{"formula": "NaRaBS3", "sg": "C2/m", "xc": "DFT (r2SCAN)", "⟨q_Bader⟩(Na) [e]": 0.87, "⟨q_Bader⟩(Ra) [e]": 1.57, "⟨q_Bader⟩(B) [e]": 1.75, "⟨q_Bader⟩(S) [e]": -1.39}
{"formula": "La2Rh4ZnSb3", "sg": "P-4m2", "xc": "DFT (r2SCAN)", "⟨q_Bader⟩(La) [e]": 1.60, "⟨q_Bader⟩(Rh) [e]": -0.84, "⟨q_Bader⟩(Zn) [e]": 0.23, "⟨q_Bader⟩(Sb) [e]": -0.02}
{"formula": "CdH2Cl2", "sg": "C2/m", "xc": "r2SCAN+rVV10", "⟨q_Bader⟩(Cd) [e]": 1.21, "⟨q_Bader⟩(H) [e]": 0.00, "⟨q_Bader⟩(Cl) [e]": -0.61}
{"formula": "Bi2CuPtO6", "sg": "P21/c", "xc": "r2SCAN+U", "⟨q_Bader⟩(Bi) [e]": 1.94, "⟨q_Bader⟩(Cu) [e]": 1.18, "⟨q_Bader⟩(Pt) [e]": 1.58, "⟨q_Bader⟩(O) [e]": -1.11}